DFT results

trigonal LaAl$_2$Si$_2$ (space group #164) by r2SCAN → net magnetic moment μ 0.00 μB/atom
tetragonal RuCoSi (space group #129), +3% biaxial strain in the (001) plane by PBEsol+SOC → net magnetic moment μ 0.32 μB/atom
EuSc(BO3)2 (space group R-3) by r2SCAN → net magnetic moment μ 0.60 μB/atom
triclinic ZnPt$_{11}$Sn$_{12}$Te$_{12}$ (space group #1) by r2SCAN+rVV10 → net magnetic moment μ 0.00 μB/atom